DFT results

1. YO2 (P-1): DFT-r2SCAN average on-site IFC (Y) 232 N/m, average on-site IFC (O) 196 N/m